Calculations on Sr₄Pd₂Ag₅ (P2/m, #10) with r2SCAN meta-GGA yield a L* (CIELAB colour) of 77, an a* value of -2, a b* coordinate in CIELAB colour space of 5 and a C*_ab of 6.
With r²SCAN+rVV10, we obtain for CaLa₂N (P3̄m1, #164) a L* (CIELAB colour) of 76, an a* value of 0.00, a b* coordinate in CIELAB colour space of 19 and a C*_ab of 19.
With r2SCAN meta-GGA, we obtain for Ti6Sb2P (P-62m) a L* (CIELAB colour) of 76, an a* value of 6, a b* coordinate in CIELAB colour space of 5 and a C*_ab of 8.
With r²SCAN+rVV10, we obtain for BaGaAs (C2/m) a L* (CIELAB colour) of 67, an a* value of 0.00, a b* coordinate in CIELAB colour space of -5 and a C*_ab of 5.
With r2SCAN meta-GGA, we obtain for Ba2Zn3In2 (C2/m) a L* (CIELAB colour) of 74, an a* value of -1, a b* coordinate in CIELAB colour space of -4 and a C*_ab of 4.
Calculations on Pd3Se2 (R32) with r2SCAN meta-GGA yield a L* (CIELAB colour) of 82, an a* value of -2, a b* coordinate in CIELAB colour space of 7 and a C*_ab of 7.
Calculations on Y₂Cu₂Ga (Immm, #71) with r2SCAN meta-GGA yield a L* (CIELAB colour) of 82, an a* value of -3, a b* coordinate in CIELAB colour space of 16 and a C*_ab of 16.
Calculations on Ca₃Pd₂P₃ (Cmcm, #63) with r2SCAN meta-GGA yield a L* (CIELAB colour) of 65, an a* value of 0.00, a b* coordinate in CIELAB colour space of -2 and a C*_ab of 2.
Calculations on Mg₄Ni₃Pd (R3̄m, #166) with r2SCAN meta-GGA yield a L* (CIELAB colour) of 79, an a* value of 5, a b* coordinate in CIELAB colour space of 4 and a C*_ab of 6.
Calculations on TiVMnFe (F4̄3m, #216) with r2SCAN meta-GGA yield a L* (CIELAB colour) of 76, an a* value of 3, a b* coordinate in CIELAB colour space of 3 and a C*_ab of 4.
Calculations on LaY₃ (P6₃/mmc, #194) with r2SCAN meta-GGA yield a L* (CIELAB colour) of 80, an a* value of 0.00, a b* coordinate in CIELAB colour space of -2 and a C*_ab of 2.
Calculations on SrCuGa₂Al (I4̄m2, #119) with r2SCAN meta-GGA yield a L* (CIELAB colour) of 77, an a* value of -5, a b* coordinate in CIELAB colour space of -3 and a C*_ab of 6.
Calculations on TiNbVMo (F4̄3m, #216) with r2SCAN meta-GGA yield a L* (CIELAB colour) of 78, an a* value of -1, a b* coordinate in CIELAB colour space of 0.00 and a C*_ab of 1.
With r²SCAN+rVV10, we obtain for Ca2PdSb2 (C2/m) a L* (CIELAB colour) of 69, an a* value of 2, a b* coordinate in CIELAB colour space of -4 and a C*_ab of 4.
Calculations on Y₂MgIr₂ (C2/c, #15) with r2SCAN meta-GGA yield a L* (CIELAB colour) of 75, an a* value of 2, a b* coordinate in CIELAB colour space of 0.00 and a C*_ab of 2.
With r2SCAN meta-GGA, we obtain for Zr6In2N (Fm-3m) a L* (CIELAB colour) of 75, an a* value of -1, a b* coordinate in CIELAB colour space of -6 and a C*_ab of 6.
With r2SCAN meta-GGA, we obtain for ScMg₃Rh₄ (R3̄m, #166) a L* (CIELAB colour) of 78, an a* value of -1, a b* coordinate in CIELAB colour space of 4 and a C*_ab of 4.
Calculations on SrCaMg2Ag4 (R-3m) with r2SCAN meta-GGA yield a L* (CIELAB colour) of 89, an a* value of 0.00, a b* coordinate in CIELAB colour space of 2 and a C*_ab of 2.
With r2SCAN meta-GGA, we obtain for YAgIn (Pnma) a L* (CIELAB colour) of 72, an a* value of 4, a b* coordinate in CIELAB colour space of 5 and a C*_ab of 6.
With r2SCAN meta-GGA, we obtain for CrRh₄Pt₄ (I4/mmm, #139) a L* (CIELAB colour) of 88, an a* value of 1, a b* coordinate in CIELAB colour space of 1 and a C*_ab of 2.
Calculations on Y₂Cu₅Ga₃ (Ibam, #72) with r2SCAN meta-GGA yield a L* (CIELAB colour) of 84, an a* value of 2, a b* coordinate in CIELAB colour space of 25 and a C*_ab of 25.
With r2SCAN meta-GGA, we obtain for SrNiSn3 (I4mm) a L* (CIELAB colour) of 82, an a* value of -2, a b* coordinate in CIELAB colour space of 4 and a C*_ab of 4.
With r2SCAN meta-GGA, we obtain for La4Ag3Ga2 (P-3m1) a L* (CIELAB colour) of 83, an a* value of 0.00, a b* coordinate in CIELAB colour space of 8 and a C*_ab of 8.
Calculations on MoNi₉Si₂ (P4/mmm, #123) with r2SCAN meta-GGA yield a L* (CIELAB colour) of 84, an a* value of -1, a b* coordinate in CIELAB colour space of 4 and a C*_ab of 4.